Calculated properties

Formula  Symmetry  Theory  Result
As5Nb3Ta2  C2/m  PET-MAD-S 1.6 (machine-learned potential)  conventional cell volume 376.9 Å³; number of atoms in the cell 20
MnRhIr  P4/mmm  r2SCAN  cell volume (Z = 4) 164.2 Å³
cuprite (Cu2O)  -  HSE06  unit cell volume (Z = 2) 78.45 Å³; volume per atom 13.08 Å³
CuNb  P4/mmm  r2SCAN  cell volume V (2 atoms) 29.55 Å³
Al4CoPr  Pmma  PBE  unit cell volume (12 atoms) 215.6 Å³
ZrPd3  Pm-3m  optB86b-vdW  volume of the conventional unit cell (4 atoms) 63.77 Å³
AgInSe2  P4/mmm  PBE  volume of the unit cell 91.95 Å³; number of atoms in the cell 4
Ag2Fr2SSe  P21/m  r2SCAN+rVV10  cell volume V 490.0 Å³; number of formula units Z 2